We ran HSE06 + spin-orbit coupling on an Al$_x$Ga$_{1-x}$As (x = 0.75)/GaAs$_{1-x}$P$_x$ (x = 0.25) heterostructure, strained to GaAs (001) and found that its electron barrier from the first layer into the second is -0.090 eV, its hole barrier from the first layer into the second is -0.365 eV, its calculated first layer's gap is 1.961 eV and its calculated second layer's gap is 1.506 eV. We ran r2SCAN+U on LaMn3Ga4O12 [Im-3] and found that its mean electron mass is 8.80 m_e. When a neutral Si-on-Mo antisite (6-fold site) in Mo10Si5P [C2] (32-atom cell) is calculated with PBEsol, the density of states within about 0.4 eV of the Fermi level is 0.705 states/eV per atom. We ran r2SCAN+rVV10 on B1 Ni1 Ta1 [Cmcm, no. 63] (at 8 GPa) and found that its volume is 10.6 Å³/atom. We ran HSE06 on Ca1 Cl6 Na1 U1 [P$\bar{3}$1c, no. 163] and found that its sizes of the largest moments within atomic spheres (U) is 2.72 μB. We ran AM05 on Ca$_\text{Sn}$ in S2 Sn1 [I4$_1$/amd, no. 141] (1/8 substitution) (remark: doubtful: it includes the strain energy of another functional's geometry) and found that its substitution energy is -0.46 eV. We ran r2SCAN+rVV10 on Mo1 Te4 W1 [P$\bar{6}$m2, no. 187] (at a temperature of 300 K) and found that its lattice thermal conductivity is 18 W/(m K), its isotopically pure lattice thermal conductivity is 18 W/(m K), its lattice thermal conductivity in 100 nm grains is 8.4 W/(m K), its lattice thermal diffusivity is 11 mm²/s, its isochoric heat capacity is 1.53 MJ/(m³ K) and its heat capacity weighted anharmonic linewidth percent of frequency is 0.37. When Cu2 Zn1 Zr1(100) [Fm$\bar{3}$m, no. 225] (outermost layer a half-occupied layer of Cu, subsurface ZrZn) is calculated with r2SCAN, the outer atoms move out from slab middle (Cu) is -0.16 Å. When Ag1 F9 Te2 [P$\bar{1}$, no. 2] is calculated with r2SCAN, the elastic constant (C11) is 34.9 GPa, the elastic constant (C12) is 18.6 GPa, the elastic constant (C13) is 23.6 GPa, the elastic constant (C22) is 42.9 GPa, the elastic constant (C23) is 28.9 GPa and the elastic constant (C33) is 52.4 GPa. We ran r2SCAN on Ag1 Ba6 Pt1 Rh2 [R3, no. 146] and found that its states at the Fermi level per eV per atom of its element (Ba 5d) is 0.70, its states at the Fermi level per eV per atom of its element (Rh 4d) is 0.23, its states at the Fermi level per eV per atom of its element (Pt 5d) is 0.074 and its states at the Fermi level per eV per atom of its element (Ag 4d) is 0.017. We ran r2SCAN on As1 Ru1 Ta1 [F$\bar{4}$3m, no. 216] and found that its bulk over shear modulus is 2.83, its longitudinal sound speed is 5.18 km/s, its transverse sound speed is 2.54 km/s, its mean sound speed is 2.85 km/s, its Debye temperature is 327 K and its minimum lattice thermal conductivity is 0.85 W/(m K). We ran r2SCAN on B2 Co5 Sc2 Ta1 [P4/mbm, no. 127] and found that its field gradient Vzz (Sc) is 1.98 ×10²¹ V/m², its field gradient's asymmetry (Sc) is 0.49, its quadrupole coupling size (Sc) is 10.5 MHz, its highest NQR line (Sc) is 2.20 MHz, its field gradient Vzz (Ta) is -15.5 ×10²¹ V/m² and its field gradient's asymmetry (Ta) is 0.13. We ran PBEsol on La6Cu2SiGeSe14 [P3] (-3.6% uniaxial strain along [1-100], other dimensions held) and found that its lowest optical phonon at the zone centre (negative if imaginary) is 43.43 cm⁻¹. We ran HSE06 on the (Nb$_\text{Ti}$–V$_\text{Ti}$) defect complex in anatase (TiO$_2$) and found that its metastable transition level above valence band (-1/-2) is 2.12 eV, its metastable transition level below conduction band (-1/-2) is 1.53 eV, its metastable transition level above valence band (-2/-3) is 1.06 eV and its metastable transition level below conduction band (-2/-3) is 2.59 eV. When Co1 O6 Sb1 Sr2 [I4/mmm, no. 139] is calculated with HSE06, the sizes of the largest moments within atomic spheres (Co) is 3.06 μB and the sizes of the largest moments within atomic spheres (O) is 0.13 μB. We ran HSE06 on Br2 Cu1 Rb1 [C2/c, no. 15] and found that its calculated least direct gap is 3.57 eV. When Al1 Co6 In2 Sc3 [C2/m, no. 12] is calculated with r2SCAN, the energy of formation is -0.19 eV/atom. When MoTe2 [Pmn21] is calculated with r2SCAN+rVV10, the states at the Fermi level per eV per atom of its element (Mo 4d) is 0.22, the states at the Fermi level per eV per atom of its element (Te 5s) is 0.003 and the states at the Fermi level per eV per atom of its element (Te 5p) is 0.20. When La5 O12 Sn2 [C2/m, no. 12] is calculated with r2SCAN, the mean phonon frequency (La) is 125 cm-1, the mean phonon frequency (Sn) is 195 cm-1 and the mean phonon frequency (O) is 360 cm-1. We ran r2SCAN on Fe1 Ga2 Ta3 Zr3 [P$\bar{6}$2m, no. 189] and found that its nearest neighbours (Ta–Fe) is 2.47 Å and its nearest neighbours (Zr–Ga) is 2.83 Å. When Ag1 Mg2 Zr2 [I4/mmm, no. 139] is calculated with r2SCAN (remark: without LO-TO splitting), the top optical phonon is 226 cm-1. When Rb3UNp2S6 [C2/m] is calculated with r2SCAN+rVV10, the electrons per atom (filled shells, Rb 4p) is 6.0, the band centre from the valence band top (filled shells, Rb 4p) is -12.33 eV, the electrons per atom (filled shells, U 6d) is 2.0, the electrons per atom (filled shells, U 5f) is 3.1, the band centre from the valence band top (filled shells, U 5f) is -0.45 eV and the electrons per atom (filled shells, Np 6d) is 1.9. When NbVF6 [P-1] is calculated with r2SCAN+U, the quadrupole coupling size (V) is 1.54 MHz and the highest NQR line (V) is 0.321 MHz. We ran TPSSh on Mg4InNbO8 [F-43m] and found that its calculated smallest direct gap is 4.150 eV. When Al2 Fe2 Ir1 Pd1 Ti2 [P$\bar{4}$m2, no. 115] is calculated with r2SCAN, the states at Fermi level with spin-orbit coupling is 0.34 per eV per atom. We ran r2SCAN on O2 S1 Sc2 [P6$_3$/mmc, no. 194] and found that its highest phonon frequency is 624 cm-1, its mean phonon frequency is 333 cm-1, its Debye temperature of the mean phonon frequency is 640 K, its widest phonon gap is 0 cm-1, its zero point energy is 62.0 meV/atom and its isochoric specific heat at 298 K is 0.646 J/(g K). When Al2 Cu1 La1 Ni1 [P4/nmm, no. 129] is calculated with r2SCAN, the field gradient Vzz (La) is 7.84 ×10²¹ V/m², the field gradient's asymmetry (La) is 0.00, the quadrupole coupling size (La) is 39.1 MHz, the highest NQR line (La) is 8.37 MHz, the field gradient Vzz (Ni) is -0.04 ×10²¹ V/m² and the field gradient Vzz (Cu) is 0.67 ×10²¹ V/m². When Al1 N1 (F-43m) is measured, the band gap is 5.4 eV (zincblende, indirect). When Al1 N1 [F$\bar{4}$3m, no. 216] is calculated with HSE06, the calculated band gap is 4.55 eV. We ran r2SCAN on Au6Zn3Ga [P21/m] and found that its states at Fermi level with spin-orbit coupling is 0.27 per eV per atom. When Bi2 F2 O9 Rb2 Se3 [Cm, no. 8] is calculated with HSE06, the calculated least direct gap is 4.55 eV, the calculated band gap with spin-orbit coupling is 3.82 eV and the calculated least direct gap with spin-orbit coupling is 3.86 eV. We ran TM on Mg3Al [Fm-3m] and found that its calculated band gap is 0.00 eV. When Co1 O5 Tc1 [C2/c, no. 15] is calculated with r2SCAN+U, the electron density of states mass is 1.5 m_e, the effective density of conduction states at 300 K is 4.4e+19 per cm³, the distance to the next conduction band of its spin is 0.18 eV, the hole mass is 0.98 m_e, the hole density of states mass is 1.7 m_e and the effective density of valence states at 300 K is 5.8e+19 per cm³.